Computed values

Q: What does r2SCAN+rVV10 give for CaZrV2O8 (calcium zirconium vanadium oxide) (I-4m2)?
A: The bulk modulus is 152 GPa.

Q: What does r2SCAN+rVV10 give for BaYAgTe2Se (Cmcm)?
A: The bulk modulus is 46 GPa.